Simulation summary

Crystal	Space group	Method	Result
trigonal Pt2Se3Te	P3m1, trigonal	DFT-LDA	volume of the unit cell 120.9 Å³; number of formula units Z 1
Lu3ScS4F4	I4mm	GGA-PBEsol	volume of the unit cell 350.0 Å³; number of formula units Z 2
C16 RhZr2	-	MACE-MPA-0 (machine-learned potential)	volume of the unit cell 241.8 Å³; number of formula units Z 4
Ni8AuCoSn2	P3m1	MACE-MPA-0 (machine-learned potential)	volume of the unit cell (Z = 1) 155.6 Å³; volume per atom 12.96 Å³
w-BN	P63mc	rSCAN	volume of the unit cell (4 atoms) 23.49 Å³
RbGeSbTe3	P21/m	r2SCAN+rVV10	volume of the unit cell (12 atoms) 431.9 Å³; volume per atom 35.99 Å³
CsScTe2	R-3m	PET-OMat-S+D3(BJ) (machine-learned potential)	volume of the unit cell (hexagonal axes, 12 atoms) 418.3 Å³
tetragonal BiMgCs	P4/nmm, tetragonal	r2SCAN+rVV10	volume of the unit cell (6 atoms) 225.2 Å³
K2U(PO4)2	P-3	r2SCAN+U	volume of the unit cell 221.5 Å³; number of formula units Z 1
MgSn2O4	Imma	MACE-MPA-0 (machine-learned potential)	volume of the unit cell (28 atoms) 396.9 Å³
K2NaNbO4	I-4	GGA-PBEsol	volume of the unit cell (16 atoms) 302.9 Å³
NbSiC2	P3m1	PET-OMat-S (machine-learned potential)	volume of the unit cell (Z = 2) 99.57 Å³
Ca4Bi2O	I4/mmm	r²SCAN	volume of the unit cell 371.8 Å³; number of atoms in the cell 14
monoclinic VO5S	C2, monoclinic	r2SCAN+U	volume of the unit cell 788.9 Å³; number of atoms in the cell 70
rhombohedral CoRuSi4	R-3m, rhombohedral	GGA-PBEsol	volume of the unit cell (hexagonal axes) 246.5 Å³; number of formula units Z 3; volume per atom 13.70 Å³
monoclinic AlBN2	Cm, monoclinic	PET-MAD-S 1.6 (machine-learned potential)	volume of the unit cell 138.9 Å³; number of formula units Z 4